With r²SCAN, we obtain for Al$_2$GeO$_5$ (No. 63) a calculated density of 4.35 g/cm^3, a ΔE vs. competing phases of 58 meV per atom and a cohesive energy of the solid of 5.86 eV/atom.
With r²SCAN+rVV10, we obtain for Ra$_7$BaPd$_2$Te$_2$ (No. 156) (spin-paired calculation) a calculated density of 5.78 g/cm^3, a cohesive energy of the solid of 3.13 eV/atom and a DOS at the Fermi level of 0.459 per eV per atom.
With HSE06, we obtain for La$_4$Al$_3$GaO$_{12}$ (No. 2) a calculated density of 6.744 g/cm^3, an average nearest-neighbor distance ⟨d$_{NN}$⟩ of 2.009 Å, a lattice parameter a of 5.372 Å, a lattice parameter b of 5.394 Å, a length of lattice vector c of 7.633 Å and a mean bond length between the La site and its 8 nearest neighbours of 2.601 Å.
With r²SCAN, we obtain for Li3Ca2PN4 (C2/m) a calculated density of 2.84 g/cm^3, a ΔE vs. competing phases of 33 meV per atom and a cohesive energy of the solid of 4.14 eV/atom.
Calculations on amorphous Y-doped SiO$_2$ (9 cation % Y) with a learned potential yield a mass density (ρ) of 2.419 g/cm^3, a number of atoms per unit volume of 66.409 atoms/nm³ and a cation coordination number (average) of 4.164.
With r²SCAN, we obtain for K$_6$AlO$_3$ (No. 2) a calculated density of 1.42 g/cm^3, a ΔE vs. competing phases of 40 meV per atom, a cohesive energy of the solid of 3.20 eV/atom and a DOS at the Fermi level of 0.29 per eV per atom.
Calculations on Sc$_6$IrAu$_5$ (No. 65) with r²SCAN yield a calculated density of 10.6 g/cm^3.
With r²SCAN+rVV10, we obtain for a-Al$_{16}$Ge$_{10.5}$Si$_{7.6}$B$_{2.2}$O$_{63.6}$ (remark: a learned potential made the glass) a mass density (ρ) of 3.128 g/cm^3, an E-modulus of 77.102 GPa, an avg. CN of cations of 4.153, a mean bond distance of 1.733 Å and a ΔE$_{form}$ of -2.597 eV/atom.